First-principles data

When monoclinic Sc4AlGaN6 (C2/m) is calculated with SevenNet-l3i5 (machine-learned potential), the conventional cell volume (24 atoms) is 260.9 Å³ and the volume per atom is 10.87 Å³.